Calculated properties

Within r²SCAN + SOC, negative charge carriers (e⁻) in A-type Pr2O3 is found to have a Seebeck coefficient S at T = 300 K and doping concentration 1e+18 cm⁻³ of -523 μV/K, a Seebeck coefficient S at T = 300 K and doping concentration 1e+19 cm⁻³ of -327 μV/K, a Seebeck coefficient S at T = 300 K and doping concentration 1e+20 cm⁻³ of -147 μV/K and a Seebeck coefficient S at T = 300 K and doping concentration 1e+21 cm⁻³ of -47 μV/K.
Within DFT-r2SCAN, orthorhombic NbFeGe in Pnma is found to have a V/N of 14.8 Å³/atom.
Within r²SCAN+rVV10, rhombohedral Rb2CdSnBr6 in R-3 is found to have a Rb 4p electron count per atom (filled states) of 6.0, a normalized first moment of the occupied Rb 4p projected density of states about the VBM of -10.41 eV, a Cd 4d electron count per atom (filled states) of 10, a normalized first moment of the occupied Cd 4d projected density of states about the VBM of -8.22 eV, a Sn 5s electron count per atom (filled states) of 1.9 and a normalized first moment of the occupied Sn 5s projected density of states about the VBM of -5.08 eV.
tetragonal Mg2CdZn2S5 in I-4m2 (at 300 K) was studied in DFT-r2SCAN, where its phonon frequency at which cumulative κ_lat reaches 50% of the total equals 43 1/cm and its phonon frequency at which cumulative κ_lat reaches 90% of the total equals 130 1/cm.
Within DFT-HSE06, Na3Rh(NO2)6 in R-3m is found to have a calculated smallest valence-to-conduction band separation at the same k-point of 4.42 eV and a calculated SOC-corrected band gap of 4.40 eV.
Within DFT-HSE06, IrAl3 in Cmcm is found to have a mean density of states in a window of roughly ±0.2 eV centred on EF of 0.162 states/eV per atom.
monoclinic Na5SiAs3 in P21/c was studied in DFT-r2SCAN, where its hole effective mass at 8° from the normal to the ab plane equals 0.98 m_0, its mh* (∥ b) equals 3.0 m_0 and its mh at 8° to [100] equals 3.8 m_0.
rhombohedral ZrTe2 in R-3m was studied in DFT (LDA), where its lowest q = 0 optical phonon frequency ν_opt (minus sign if imaginary) equals 99.66 1/cm.
Within DFT-r2SCAN, monoclinic Zr6C5O in C2/m is found to have an elastic modulus c46 of 10.6 GPa.
Within DFT-r2SCAN, trigonal Na4Ta3B8 in P-3m1 is found to have a V/N of 13.3 Å³/atom.
Within DFT-HSE06, YbTiSbO6 in P312 is found to have a calculated smallest valence-to-conduction band separation at the same k-point of 4.60 eV.
Within DFT-r2SCAN, Nb2RhZn in Pmmm is found to have a bare conduction-electron plasma energy Ep of 6.02 eV, a smallest principal Drude plasma energy ħω_p of 5.96 eV, a lowest plasmon energy of 14.82 eV, a plasmonic quality factor −ε1/ε2 at 633 nm of 0.21, a total solar absorptance of an opaque surface of 36 % and a luminous transmittance T_lum for a 10 nm thin film of 20 %.